DFT results

| Compound | Space group | System | Functional | Remark | Result |
|---|---|---|---|---|---|
| NiCo$_4$ | Immm | - | DFT-r2SCAN | - | wavelength (dip in reflectance) 460 nm; reflectance (dip in reflectance) 57 % |
| Pd8Ge2Si | C2/m | - | DFT-r2SCAN | - | absorption of a small sphere in water (400 to 700 nm) 18 μm²/μm³; absorption of a small sphere in water (700 to 1350 nm) 6.0 μm²/μm³ |
| Ca2YMoO6 | P21/c | - | r2SCAN+U | - | highest phonon frequency 766 cm-1; mean phonon frequency 321 cm-1; Debye temperature of the mean phonon frequency 616 K; widest phonon gap 95 cm-1; zero point energy 59.7 meV/atom; isochoric specific heat at 298 K 0.554 J/(g K) |
| Sc$_2$O$_2$S (scandium oxysulphide) | P6$_3$/mmc | H interstitial (H$_{\mathrm{i}}$), in the growth environment that most promotes this defect | r2SCAN with HSE06 band edges | - | formation energy with Fermi level in mid gap 1.94 eV |
| ScFe$_2$BiO$_6$ | R3 | - | r2SCAN+U and HSE06 | signs depend on the cell's orientation | piezoelectric strain coefficient (d11) 1.0 pC/N; piezoelectric strain coefficient (d14) 0.6 pC/N; piezoelectric strain coefficient (d15) 10.8 pC/N; piezoelectric strain coefficient (d22) 2.4 pC/N; piezoelectric strain coefficient (d31) 1.4 pC/N; piezoelectric strain coefficient (d33) 7.9 pC/N |
| Al$_5$C$_3$N | P6$_3$/mmc | P on the C site (P$_{\mathrm{C}}$), 2a site (0, 0, 0), most favorable growth conditions for the defect | r2SCAN with HSE06 band edges | - | formation energy with Fermi level in mid gap 0.82 eV |
| BiIn3Te6 | P21/m | In vacancy, site 2e at 0.46 0.25 0.66, in the growth that favours it most | r2SCAN+rVV10 with HSE06 band edges | further charges may be stable | formation energy with Fermi level in mid gap -0.01 eV |
| Pnma NiSi(111) on Ibam SiSe2(100) | - | - | r2SCAN+rVV10 with HSE06 band edges | this method failed a lab check: a barrier's change between two metals on one substrate | electron barrier 0.58 eV; hole barrier 2.07 eV |